DFT results

r2SCAN+U predicts that the Ni 2p3/2 core level of Ni2GeO4 (Fd-3m) has a BE relative to the VBM of 856.47 eV.

r2SCAN and r2SCAN+rVV10 gives AgHgSbSe₂ (P2₁/m) (remark: has imaginary modes) an electronic contribution to the dielectric constant of 18.8, a refractive index n of 4.34, a n_max − n_min of 2.256, a R (below Eg) of 0.391, an αe of 29.0 Å³ per formula unit and a max. polar LO freq. of 220 cm^-1.

r2SCAN+rVV10 predicts that glassy GaAsSbSe (atomic ratio Ga:As:Sb:Se = 14:24:14:48) (remark: a learned potential made the glass; this method failed its lab check; its conductivities tend to be low) has an Allen-Feldman thermal conductivity at 100 K of 0.150 W/mK, an Allen-Feldman thermal conductivity at 150 K of 0.160 W/mK, an Allen-Feldman thermal conductivity at 200 K of 0.164 W/mK, an Allen-Feldman thermal conductivity at 250 K of 0.167 W/mK, an Allen-Feldman thermal conductivity at 400 K of 0.169 W/mK and an Allen-Feldman thermal conductivity at 500 K of 0.170 W/mK.

BEEF-vdW predicts that NiSeS (P2₁3) has a R at 589 nm of 52.93 %, a RI at 589 nm of 3.141, an imaginary refractive index (589 nm) of 3.090, a RI at 193 nm of 1.979 and an imaginary refractive index (193 nm) of 1.583.

r2SCAN+U predicts that BaMnTeO₆ (P312) has a mean local plus induced spin moment per Mn atom of 3 μ_B.

DFT (r2SCAN) predicts that Y4NiGe8 (Pmm2) has an interband part of Im ε(ω) at a photon energy of 0.5 eV of 61, an interband part of Im ε(ω) at a photon energy of 0.75 eV of 41, an interband part of Im ε(ω) at a photon energy of 1 eV of 26, an interband part of Im ε(ω) at a photon energy of 1.25 eV of 23, an interband part of Im ε(ω) at a photon energy of 1.5 eV of 20 and an interband part of Im ε(ω) at a photon energy of 2 eV of 17.

r2SCAN+rVV10 with HSE06 band edges gives N at the Se position in silicon(IV) selenide (P2₁/c) (site 4e at 0.42 0.17 0.4) (remark: further charges may be stable) an E_ZPL (electron capture, initial charge 0) of 2.26 eV, an E_rel (e⁻ capture at q = 0) of 0.29 eV, an avg. phonon energy (e⁻ capture at q = 0) of 37 meV, a lower bound on the Huang–Rhys factor S for electron capture in charge state 0 of 7.9, a classical energy barrier to non-radiative electron capture by the defect in charge state 0 of 3.30 eV and an emission peak energy for radiative electron capture in charge state 0 of 1.97 eV.

r2SCAN + spin-orbit coupling gives hole transport in MgHgSe₂ (R3m) (remark: The undoped crystal's own electrons and holes change the coefficient by 10 μV/K or more up to 10¹⁸ per cm³ at 600 K and up to 10¹⁹ at 900 K, and the second set's often at heavier doping and lower temperature too. Those values, of which some even have their sign reversed, hang on the gap, and on giving electrons and holes the same relaxation time. r2SCAN usually makes a gap too narrow. HSE06 gives these bands a gap of 1.00 eV) a 900 K Seebeck coefficient when doped to 1e+18 carriers per cubic centimeter of -56 μV/K, a 900 K Seebeck coefficient when doped to 1e+19 carriers per cubic centimeter of 447 μV/K, a 900 K Seebeck coefficient when doped to 1e+20 carriers per cubic centimeter of 288 μV/K and a 900 K Seebeck coefficient when doped to 1e+21 carriers per cubic centimeter of 126 μV/K.